Boltzmann equation in r2SCAN+rVV10 run on CsReO4 in Pnma, temperature: 300 finished: mean ratio of phonon line width to phonon frequency at 300 K (DFT-BTE, r2SCAN) = 38.22 %